crystal; symmetry; method; remark; result
BaGe12Pt4; Im-3; DFT (r2SCAN); -; cell volume V (34 atoms) 662.3 Å³
P4SiSnZn2; I-4; MS-B86bl; -; "cell volume (16 atoms) 336.4 Å³; volume per atom 21.02 Å³"
MnSe; P63/mmc; revPBE; "not the ground state; doubtful"; "unit cell volume 82.01 Å³; number of atoms in the cell 4"
AgNiTi; I4mm; DFT (r2SCAN); -; "cell volume V 86.92 Å³; number of atoms in the cell 6; volume per atom 14.49 Å³"
NaNi2O3; C2/m; PBE+U; -; unit cell volume (Z = 4) 238.1 Å³
As2Au5Nd; P21/m; DFT (r2SCAN); -; unit cell volume (Z = 2) 314.7 Å³
CoF4Pd; P21/c; r2SCAN+U; -; "volume of the conventional unit cell 153.6 Å³; number of formula units Z 2; volume per atom 12.80 Å³"
K2O6TaV; P4/mmm; DFT (PBE); -; "conventional cell volume 122.1 Å³; number of atoms in the cell 10"